Within r2SCAN+U, Mg21V2O24 (space group P2/m) is found to have a unit cell volume of 444.1 Å³ and a number of atoms in the cell of 47.
Within GGA-PBE, ordered Zr0.25Ti0.75O2 (space group Cm, #8) is found to have a unit cell volume (24 atoms) of 298.8 Å³ and a volume per atom of 12.45 Å³.
Hf2NS2 (space group P-3m1, #164) was studied in r2SCAN+rVV10, where its volume of the conventional unit cell equals 86.65 Å³ and its number of atoms in the cell equals 5.
Au3ZnAl2 (space group P4/mmm, #123) was studied in HSE, where its volume of the unit cell equals 96.18 Å³, its number of atoms in the cell equals 6 and its volume per atom equals 16.03 Å³.
NbMo (space group Imma, #74) was studied in r²SCAN, where its unit cell volume (8 atoms) equals 133.1 Å³.
Within r²SCAN, CaNH (space group Pmmn) is found to have a cell volume V (Z = 2) of 69.78 Å³.
PbCdBr2I2 (space group C2/m, #12) was studied in LDA, where its cell volume (Z = 2) equals 401.3 Å³.
Rb2InScS4 (space group P2/m, #10) was studied in mBEEF, where its volume of the conventional unit cell (Z = 1) equals 203.3 Å³.
NaTaO3 (space group R3c, #161) was studied in GGA-PBE, where its cell volume V (hexagonal axes) equals 366.6 Å³ and its number of formula units Z equals 6.
alpha-CsPbBr3 was studied in PET-OMAD-S (machine-learned potential), where its cell volume V equals 202.6 Å³ and its number of atoms in the cell equals 5.
Tl3Mg2F7 (space group I4/mmm, #139) was studied in r²SCAN, where its cell volume V (Z = 2) equals 364.8 Å³.
Within HSE, HfSn2 (space group Cmcm, #63) is found to have a unit cell volume (12 atoms) of 271.5 Å³.
Within r²SCAN, HfPd6Ge6 (space group P6/mmm, #191) is found to have a conventional cell volume of 211.3 Å³ and a number of atoms in the cell of 13.
Zn2Be4V3N9 (space group P1, #1) was studied in r2SCAN+rVV10, where its unit cell volume (Z = 1) equals 170.6 Å³.
Within LDA, Cr6GaBi (space group P-6m2, #187) (remark: doubtful) is found to have a unit cell volume (Z = 1) of 104.4 Å³ and a volume per atom of 13.05 Å³.
MgZnGeS4 (space group I-4) was studied in WC, where its volume of the conventional unit cell equals 294.9 Å³ and its number of atoms in the cell equals 14.
CuO (space group P42/mmc, #131) was studied in HSE, where its unit cell volume (4 atoms) equals 43.53 Å³.
Tl2Cu2ZrSe4 (space group C2/m) was studied in GGA-PBEsol, where its cell volume V equals 404.4 Å³, its number of atoms in the cell equals 18 and its volume per atom equals 22.46 Å³.
Within revTPSS, SbGa4As5 (space group I-4, #82) is found to have a cell volume of 497.7 Å³, a number of formula units Z of 2 and a volume per atom of 24.89 Å³.
Within r²SCAN, TaFeB (space group P-62m, #189) is found to have a cell volume of 98.73 Å³ and a number of formula units Z of 3.
Within PBE+D3(BJ), PbGeCO (space group P3m1) is found to have a cell volume (4 atoms) of 64.27 Å³.
LuVO3 perovskite was studied in r²SCAN, where its volume of the unit cell equals 217.6 Å³, its number of formula units Z equals 4 and its volume per atom equals 10.88 Å³.
Within GGA-PBEsol, ordered Cs0.5Rb0.5SrI3 (space group P4/mmm, #123) is found to have a unit cell volume (10 atoms) of 508.6 Å³.
Within r2SCAN+U, Ce2Ti2SiO9 (space group C2/m, #12) is found to have a volume of the unit cell (Z = 4) of 689.9 Å³ and a volume per atom of 12.32 Å³.